r²SCAN+rVV10 run on Sr3GeO [Pnma], (110) surface, ending in half a plane of Sr4Ge2 over Sr finished: WF = 2.44 eV
EAM (force field) run on NiAl7 intermetallic [Fm-3m] (remark: without LO-TO splitting) finished: highest optical phonon frequency at Γ = 328 1/cm
r²SCAN+rVV10 run on bismuth gallium aluminum selenide BiGaAl2Se6 [C2/c] (remark: without LO-TO splitting) finished: highest optical phonon frequency at Γ = 445 1/cm
r2SCAN meta-GGA run on La6Ni2Rh [P21/c] finished: Rh 4d orbital occupancy per atom = 8.3, normalized first moment of the occupied Rh 4d projected density of states about EF = -3.03 eV
r2SCAN meta-GGA run on PrGaO3 [Pnma], (100) surface, ending in 2 O over Pr (remark: 4f levels left out) finished: filled surface-state level above Ev = 0.45 eV, unoccupied surface-state position below the conduction band edge = 0.80 eV, direction-averaged surface stress (tensile positive) = 1.3 N/m
r²SCAN+rVV10 run on CrSbSe3 [P21/m] finished: Sb NQCC (absolute value) = 158 MHz, highest ν_NQR(Sb) = 46.8 MHz
HSE06 hybrid DFT run on strontium manganese nitride Sr3MnN3 [P63/m], -0.5% (0001) biaxial strain finished: total magnetic moment per atom = 0.29 Bohr magnetons per atom
HSE06 hybrid DFT run on strontium uranium oxide Sr2UO5 [P21/c] finished: calculated bandgap = 4.09 eV
r²SCAN+U run on iron osmium oxide FeOsO4 [P2/c] finished: saturation magnetic polarisation Js = 0.37 T, energy of the lowest non-ferromagnetic order relative to the ferromagnetic state = -348 meV per magnetic atom
r²SCAN+SOC run on manganese tantalum telluride Mn2TaTe6 [C2/m] finished: magnetocrystalline anisotropy coefficient = 1.43 MJ/m³, μ₀H_K = 11 T, hardness parameter κ = 3.96, theoretical maximum energy product = 23 kJ/m³, spin part of the magnetisation = 0.34 T
optB86b-vdW, Reuss's bound, as under hydrostatic pressure run on calcium copper oxide Ca2CuO3 [Immm] finished: bulk elastic modulus = 115 GPa
r2SCAN meta-GGA run on niobium vanadium gallium carbide Nb3VGa2C2 [P3m1] finished: electronic density of states at the Fermi level N(EF) = 0.46 per eV per atom